DFT results

EAM (force field) run on Pt7Pd2 (P-31m) finished: shear modulus (Hill average) = 64.05 GPa, Young's modulus (Hill average) = 178.6 GPa, elastic constant C11 = 380.4 GPa, elastic constant C12 = 241.2 GPa, elastic constant C13 = 227.2 GPa, elastic constant C33 = 379.2 GPa
HSE06 run on In3CuP2S2 (P-4m2) finished: mean electron effective mass = 0.11 m_e
r2SCAN run on Cs2NaCoC6N6 (P21/c) finished: rms displacement along one axis at 0 K (Cs) = 0.057 Å, rms displacement along one axis at 0 K (Na) = 0.068 Å, rms displacement along one axis at 0 K (Co) = 0.045 Å, rms displacement along one axis at 0 K (C) = 0.069 Å, rms displacement along one axis at 0 K (N) = 0.088 Å
r2SCAN with HSE06 band edges run on YBS3O12 (C2/c), H interstitial finished: transition level above valence band (+1/-1) = 4.23 eV, transition level below conduction band (+1/-1) = 3.33 eV
rVV10 run on Cu2LaSb2S2O4 (Fmmm) finished: density of states within about 0.4 eV of the Fermi level = 0.409 states/eV per atom
r2SCAN run on (0001)-oriented TlTi2C MAX phase surface, Ti termination above C finished: work function = 4.63 eV
r2SCAN+rVV10 run on C12H10Br2N2Zn (P-1) finished: elastic constant (C11) = 15.4 GPa, elastic constant (C12) = 8.5 GPa, elastic constant (C13) = 9.6 GPa, elastic constant (C22) = 20.8 GPa, elastic constant (C23) = 9.0 GPa, elastic constant (C33) = 24.2 GPa
r2SCAN run on NdNi2Sb2 (P4/nmm) finished: plasma frequency = 3.81 eV, rms Fermi velocity = 5.31 ×10⁵ m/s, resistivity times mean free path = 19.2 ×10⁻¹⁶ Ω m², lowest plasma frequency = 3.31 eV, highest plasma frequency = 4.03 eV, resistivity times mean free path along best axis = 16.7 ×10⁻¹⁶ Ω m²
AFQMC on cohesion (against r2SCAN) run on tetragonal MoSrO4 finished: correction by AFQMC to the cohesive energy = -0.03 eV per atom
r2SCAN run on TaPd4Zn5 (P4/mmm) finished: width of hyperbolic range = 0.00 eV, mean interband ε2 from 800 to 2500 nm = 44
r2SCAN+rVV10 run on Si0.68Ca0.32O0.517N0.775 glass (remark: a learned potential made the glass) finished: harmonic heat capacity (500 K) = 0.909 J/(g K), harmonic heat capacity (600 K) = 0.962 J/(g K)
r2SCAN+rVV10 run on C10H11ClCuN4O (P-1) finished: field gradient Vzz (Cu) = -15.1 ×10²¹ V/m², field gradient's asymmetry (Cu) = 0.26, quadrupole coupling size (Cu) = 80.2 MHz, highest NQR line (Cu) = 40.5 MHz, field gradient Vzz (O) = 20.8 ×10²¹ V/m², field gradient's asymmetry (O) = 0.75
r2SCAN run on Al3RhRu2 (P4/mmm) finished: reflectance (450 nm) = 40 %, reflectance (550 nm) = 36 %, reflectance (633 nm) = 40 %, reflectance (650 nm) = 43 %
DD-RSH-CAM run on CdLi2SiS2Se2 (Pm) finished: onset of strong absorption (10 per μm) = 4.560 eV, reflectance at 589 nm = 14.26 %, refractive index at 589 nm = 2.214, extinction coefficient at 589 nm = 0.000, refractive index at 193 nm = 2.682, extinction coefficient at 193 nm = 1.091
HSE06 run on DyCsS2 (P63/mmc), CB electrons finished: Seebeck coefficient at 300 K (doping 1e+18 per cm³) = -511 μV/K, Seebeck coefficient at 300 K (doping 1e+19 per cm³) = -315 μV/K, Seebeck coefficient at 300 K (doping 1e+20 per cm³) = -138 μV/K, Seebeck coefficient at 300 K (doping 1e+21 per cm³) = -32 μV/K
r2SCAN and r2SCAN+rVV10 run on SrS2O6 (R3) (remark: signs depend on the cell's orientation) finished: Pockels coefficient (r22) = -2.49 pm/V, Pockels coefficient (r33) = -0.40 pm/V, Pockels coefficient (r13) = 0.21 pm/V, Pockels coefficient (r51) = 0.10 pm/V, Pockels coefficient (r41) = 0.09 pm/V, Pockels coefficient (r11) = -0.04 pm/V
r2SCAN run on CuPbP2O7 (P21/c) finished: isochoric specific heat at 298 K = 0.416 J/(g K)
r2SCAN run on Zn3(VO)2(PO4)4 (Fmm2) (remark: has imaginary modes) finished: electronic permittivity = 3.36, refractive index = 1.83, birefringence = 0.252, reflectance below the gap = 0.087, electronic polarisability = 36.5 Å³ per formula unit, highest polar longitudinal frequency = 1354 cm-1
r2SCAN+rVV10 run on Fr4ZnSb2 (R-3m) finished: formation energy = -0.53 eV/atom
HSE06 run on HgAgLiCl4 (Imma) finished: theoretical least direct gap = 2.47 eV, theoretical band gap with spin-orbit coupling = 2.44 eV, theoretical least direct gap with spin-orbit coupling = 2.44 eV
HSE06 with spin–orbit coupling run on CoTaGe (Pnma), CB electrons finished: highest power factor over relaxation time (300 K) = 0.75 ×10¹⁰ W/(m K² s), highest power factor over relaxation time (600 K) = 1.5 ×10¹⁰ W/(m K² s), highest power factor over relaxation time (900 K) = 1.7 ×10¹⁰ W/(m K² s)
r2SCAN run on kesterite ZnAg2GeS4 (I-4) finished: density = 4.66 g/cm³, energy above competing phases = -19 meV/atom, cohesive energy = 3.33 eV/atom; vs lab value: ZnAg2GeS4 (tetragonal): density = 4.6799 g/cm³ (calculated from X-ray cell)
PET-OMat-S (machine-learned potential) run on RhNb (P4/mmm) finished: lowest optical phonon at the zone centre (negative if imaginary) = 143.3 cm⁻¹
HSE06 with spin–orbit coupling run on SnGa4Sb2Te (I-42m), CB electrons finished: Seebeck coefficient at 300 K (doping 1e+18 per cm³) = -148 μV/K, Seebeck coefficient at 300 K (doping 1e+19 per cm³) = -126 μV/K, Seebeck coefficient at 300 K (doping 1e+20 per cm³) = -79 μV/K